Calculated properties

compound, symmetry, functional, Fermi-level limit for hole doping measured upward from the one-shot GW valence band top [eV], n-type pinning energy below the G0W0 conduction band minimum [eV]
TiSn₂O₆, P4₂/mnm, "r²SCAN for the defects, against the other code's G0W0 band edges", 1.26, -0.36